First-principles data

tetragonal SrCu₂O₂(100) with an orthorhombic NiSb₂(010) overlayer by r2SCAN+rVV10 (remark: this method failed a lab check: work of separation) → W_sep 0.91 J m⁻²
hexagonal AlN(101̄0) with a rhombohedral ZnTiO₃(101̄4) overlayer by r2SCAN+rVV10 → W_sep 1.99 J m⁻², shortest interatomic distance across the interface 1.75 Å, interfacial dipole energy 0.645 eV
cubic BaO(100) with an orthorhombic BaSi₂O₅(100) overlayer by r2SCAN+rVV10 → W_sep 0.548 J m⁻², shortest interatomic distance across the interface 2.57 Å, interfacial dipole energy -0.183 eV
cubic BP(110) with an orthorhombic NaMgF₃(001) overlayer by r2SCAN+rVV10 → W_sep 1.11 J m⁻², shortest interatomic distance across the interface 1.52 Å, interfacial dipole energy -2.22 eV
Fm-3m Na2O(111) on Fm-3m ThO2(111) by r2SCAN+rVV10 → W_sep 1.11 J m⁻², shortest interatomic distance across the interface 2.49 Å, interfacial dipole energy -2.42 eV
cubic NiMnSb(100) with a cubic Ti₂C(100) overlayer by r2SCAN+rVV10 → W_sep 3.65 J m⁻², shortest interatomic distance across the interface 1.86 Å, contact potential difference 0.21 eV
rhombohedral CsICl₂(011̄2) with a hexagonal Ti(0001) overlayer by r2SCAN+rVV10 (remark: this method failed a lab check: work of separation) → W_sep 2.84 J m⁻²
tetragonal TiAl(110) with a cubic ZrRu(111) overlayer by r2SCAN+rVV10 → W_sep 3.97 J m⁻², shortest interatomic distance across the interface 2.28 Å, contact potential difference -0.04 eV
monoclinic Ga₂O₃(100) with a rhombohedral LaCuO₂(011̄2) overlayer by r2SCAN+rVV10 → W_sep 0.88 J m⁻², shortest interatomic distance across the interface 1.98 Å, interfacial dipole energy -1.18 eV
rhombohedral LiTaO₃(112̄0) with a tetragonal GeO₂(100) overlayer by r2SCAN+rVV10 → W_sep 2.63 J m⁻², shortest interatomic distance across the interface 1.80 Å, interfacial dipole energy 1.34 eV
cubic Y₂Ti₂O₇(110) with a cubic KZnF₃(110) overlayer by r2SCAN+rVV10 → W_sep 0.909 J m⁻², shortest interatomic distance across the interface 1.86 Å, interfacial dipole energy 0.334 eV
tetragonal Ba₂CaWO₆(110) with a tetragonal CuInTe₂(001) overlayer by r2SCAN+rVV10 → W_sep 0.83 J m⁻², shortest interatomic distance across the interface 2.06 Å, interfacial dipole energy 3.78 eV
R-3m Bi2Te3(0001) on I4/mcm TlSe(110) by r2SCAN+rVV10 → W_sep 0.222 J m⁻², shortest interatomic distance across the interface 3.50 Å
Fm-3m Rb2S(110) on Fd-3m Si(110) by r2SCAN+rVV10 → W_sep 0.929 J m⁻², shortest interatomic distance across the interface 2.18 Å, interfacial dipole energy -3.33 eV
rhombohedral MoS₂(0001) with a tetragonal TiAl(101) overlayer by r2SCAN+rVV10 (remark: this method failed a lab check: work of separation) → W_sep 1.25 J m⁻²
cubic InP(111)B with a tetragonal TlInSe₂(100) overlayer by r2SCAN+rVV10 → W_sep 0.567 J m⁻², shortest interatomic distance across the interface 2.29 Å, interfacial dipole energy -0.678 eV